DFT results

1T-HfS2 (space group P-3m1) was studied in DFT (LDA), where its unit cell volume (3 atoms) equals 61.89 Å³.
Within DFT-PBEsol, NaMnAs (space group P4/nmm) is found to have a unit cell volume (Z = 2) of 114.0 Å³.
Within DFT (r2SCAN), Ca6AuO8 (space group I4/mmm) is found to have a unit cell volume (Z = 2) of 428.4 Å³ and a volume per atom of 14.28 Å³.
Within DFT-PBEsol, Rb5Li6B11O22 (space group C2) is found to have a unit cell volume of 1091 Å³ and a number of atoms in the cell of 88.
HgGaSeI (space group P3m1) was studied in rVV10, where its unit cell volume equals 123.6 Å³, its number of formula units Z equals 1 and its volume per atom equals 30.90 Å³.
CdPSe2S (space group C2/m) was studied in r²SCAN+rVV10, where its unit cell volume equals 480.2 Å³, its number of formula units Z equals 4 and its volume per atom equals 24.01 Å³.
Within MACE-MPA-0 (machine-learned potential), NaLiCu2O2 (space group Immm) is found to have a unit cell volume of 337.9 Å³ and a number of formula units Z of 4.
BaCuVS4 (space group I-4) was studied in DFT-PBE, where its unit cell volume equals 323.4 Å³ and its number of atoms in the cell equals 14.
Li2ZnSi2Te2Se4 (space group P1) was studied in DFT (r2SCAN), where its unit cell volume (Z = 1) equals 284.8 Å³ and its volume per atom equals 25.89 Å³.
Within DFT-PBEsol, CaHfO3 (space group Cmcm) is found to have a unit cell volume (Z = 4) of 245.5 Å³ and a volume per atom of 12.28 Å³.
CaPbSb2O8 (space group Imm2) was studied in DFT (r2SCAN), where its unit cell volume equals 310.8 Å³ and its number of formula units Z equals 2.
Pt5Al (space group C2/m) was studied in PET-OMAD-S (machine-learned potential), where its unit cell volume (Z = 2) equals 177.2 Å³.
RbMnBi (space group P4/nmm) was studied in DFT (LDA), where its unit cell volume (6 atoms) equals 177.1 Å³.
Within r²SCAN+rVV10, ThSbSe (space group P4/nmm) is found to have a unit cell volume (Z = 2) of 159.4 Å³ and a volume per atom of 26.57 Å³.
bixbyite-type Tm2S3 was studied in revPBE+D3, where its unit cell volume (Z = 16) equals 1895 Å³.
RaGa2S4 (space group Cccm) was studied in DFT (r2SCAN), where its unit cell volume (28 atoms) equals 766.4 Å³ and its volume per atom equals 27.37 Å³.